Computed values

compound	symmetry	system	theory	result
monoclinic C₇H₈N₂O₂	Cc, no. 9	-	r2SCAN+rVV10	energy above hull 315 meV/atom; cohesive energy 4.77 eV/atom; density 1.53 g/cm³
orthorhombic Y₂ScSe₄	Imma, no. 74	-	r2SCAN+rVV10	field gradient Vzz (Sc) -1.23 ×10²¹ V/m²; field gradient's asymmetry (Sc) 0.06; quadrupole coupling size (Sc) 6.53 MHz; highest NQR line (Sc) 1.40 MHz
monoclinic Y₂Ru₂Si₂B	C2/m, no. 12	-	DFT (r2SCAN)	computed band gap 0.00 eV
triclinic Eu₃NbO₇	P1̄, no. 2	-	DFT (r2SCAN)	hole mass (at 10° from [1−10]) 6.8 m_e; hole mass (at 5° from c) 10 m_e; hole mass (at 10° from [110]) 32 m_e
TiN	P-62m	on the lattice of TiO	DFT (r2SCAN)	lowest optical phonon at the zone centre (negative if imaginary) 188.7 cm⁻¹
Ba3Te2O9	P63/mmc	C on O's site, site 6h at 0.86 0.71 0.25	r2SCAN with HSE06 band edges	emission width at 300 K (hole capture at charge +1) 0.75 eV
rhombohedral Rb₂Ni₉In₁₁	R3̄m, no. 166	-	r2SCAN, for its lowest face	surface energy 0.05 J/m²
LiFeRh4Ga6	C2/m	double counting: fixed, bands: pbesol, kelvin: 600	PBEsol+DMFT at 600 K with a fixed double counting, paramagnetic	paramagnet's gap by DMFT 0.0 eV; mass enhancement by DMFT 1.70; electronic heat capacity coefficient γ by DMFT, per formula unit 19.9 mJ/(mol K²); paramagnet's largest lasting local moment along one axis by DMFT 0.99 μB; largest instantaneous local moment along one axis by DMFT 1.95 μB
tetragonal CaAgTeF	P4/nmm, no. 129	+0.5% uniaxial strain along [001]	AM05	computed smallest direct gap 1.236 eV
Fd-3m CoCr2O4(100) on F-43m TiPtGe(100)	-	-	r2SCAN+rVV10 with HSE06 band edges	valence offset (film less substrate) -1.85 eV; conduction offset (film less substrate) 0.495 eV
rhombohedral ordered Ba₀.₅Ca₀.₅Te	R3̄m, no. 166	-	r2SCAN and r2SCAN+rVV10	highest polar longitudinal frequency 207 cm-1
tetragonal Ba₄ZnTiTa₂O₁₂	I4₁/amd, no. 141	-	hybrid DFT (HSE06)	computed band gap 3.76 eV